formula & symmetry & theory & inverse screening length [Å⁻¹] \\
\hline
monoclinic AlGaBiYO6 & P21 & a fit to the RPA's screening (on r2SCAN's bands) & 1.44 \\